Calculated properties

Formula & Symmetry & System & Method & Remark & Result \\
\hline
AuAsO$_{2}$ & P2$_{1}$/m, monoclinic & under biaxial strain of +1.6% in the (001) plane & PBEsol & - & length of lattice vector a 6.216 Å; unit-cell parameter b 3.110 Å; c 6.604 Å; ρ 8.610 g/cm^3; mean distance to the closest neighbouring atom 1.922 Å; minimum distance from Au to its nearest neighbors 2.042 Å \\
hexagonal AlN(10$\bar{1}$0) on top of hexagonal Co(10$\bar{1}$1) & - & - & r²SCAN+rVV10 & this method missed its lab check & static dielectric constant ε$_{⊥}$ of the film perpendicular to its plane 7.88 \\
YbSc3(BO3)4 & P-1 & - & r²SCAN & - & electron occupation of the 2p subshell per boron atom 1.0; occupied B 2p band centre relative to the VBM -4.65 eV; electron occupation of the 2p subshell per oxygen atom 4.9; occupied O 2p band centre relative to the VBM -2.91 eV \\
Sr$_{3}$Se$_{2}$I$_{2}$ & C2/m, monoclinic & - & r²SCAN+rVV10 shifted to the HSE06 gap & - & long-wavelength index of refraction 2.00; clamped-ion dielectric permittivity ε(∞) 4.00; refractive index at 589 nm 2.07; static electronic birefringence 0.019; Δn(589 nm) 0.026; Abbe number 19 \\
Nb$_{5}$Ir$_{4}$Zn & P4/mmm, tetragonal & neutral Nb monovacancy (site 1 of 3), cell size N$_{atoms}$ = 40 & r²SCAN & - & average nearest-neighbor outward relaxation at the defect site -0.091 Å; maximum host-atom displacement Δr$_{max}$ 0.203 Å \\
Rb2Ag4S3 & C2/m & Cl on S's site, site 4i at 0.36 0 0.46, in the growth that favours it most & r²SCAN with HSE06 band edges & - & defect formation energy at the valence band maximum (q = +1) 0.59 eV; defect formation energy at the valence band maximum (q = 0) 1.51 eV; defect formation energy at the valence band maximum (q = -1) 2.59 eV \\
Mn2CoNi & Cmmm & - & PBEsol & - & total magnetic moment per atom 0.63 μB per atom \\
Ga$_{2}$TeS$_{2}$ & I4$_{1}$md, tetragonal & - & r²SCAN+rVV10 & - & heat of formation -0.69 eV per atom \\
MgCd$_{4}$O$_{5}$ & I$\bar{4}$, tetragonal & - & r²SCAN & - & B/G 5.17; longitudinal acoustic velocity 4.81 km/s; speed of sound (transverse waves) 1.89 km/s; average sound speed v$_{avg}$ 2.14 km/s; θ$_{Debye}$ 256 K; minimal lattice thermal conductivity (k$_{min}$) 0.78 W/(m K) \\
wurtz-stannite Cu$_{2}$MgSiS$_{4}$(010) on top of monoclinic Ba$_{2}$Bi$_{2}$O$_{5}$(100) & - & - & r²SCAN+rVV10 & - & ideal work of separation 0.629 J m-2; shortest film–substrate distance 1.63 Å; potential step due to the interface dipole 2.51 eV \\
ZrNbN$_{2}$ & Pbcm, orthorhombic & - & HSE06 & - & calculated E$_{g}$ 0.00 eV \\
amorphous InGaSnO$_{x}$ (In:Ga:Sn = 60:35:5) & - & - & r²SCAN+rVV10 & a learned potential made the glass & κ$_{min}$ (Cahill-Pohl, 300 K) 0.94 W/(m K); high-T Cahill-Watson-Pohl minimum thermal conductivity 1.0 W/(m K); longitudinal sound velocity 5.08 km/s; transverse speed of sound 2.56 km/s \\
zinc-blende gallium(III) arsenide & - & As–As complex (As$_{Ga}$–As$_{Ga}$) & HSE06 & the host may rearrange around As_Ga–As_Ga(0); at or just beyond a band edge in HSE06 & (0/2-) transition level above the valence band 1.40 eV; (0/2-) transition level below the conduction band -0.05 eV \\
Ba$_{6}$PtS$_{5}$ & C2/m, monoclinic & hole carriers & r²SCAN + spin-orbit coupling & The holes are so heavy that they may hop rather than move in bands, which the calculation assumes & Seebeck coefficient at 300 K and a carrier concentration of 1e+18 cm⁻³ 743 μV K⁻¹; Seebeck coefficient at 300 K and a carrier concentration of 1e+19 cm⁻³ 545 μV K⁻¹; Seebeck coefficient at 300 K and a carrier concentration of 1e+20 cm⁻³ 347 μV K⁻¹; Seebeck coefficient at 300 K and a carrier concentration of 1e+21 cm⁻³ 151 μV K⁻¹ \\
Ba$_{2}$TeCl$_{2}$ & P$\bar{3}$m1, trigonal & - & PBEsol & - & c$_{33}$ 45.30 GPa; c$_{44}$ 19.29 GPa; ν$_{VRH}$ 0.308; polycrystalline longitudinal elastic wave velocity v$_{l}$ 3.430 km/s; aggregate shear-wave velocity V$_{S}$ 1.805 km/s; θ$_{D}$ from the mean sound velocity 182.8 K \\
Zr3IrRhNiAl3 & P-6 & - & PBEsol & - & atomic volume 16.5 Å^3/atom \\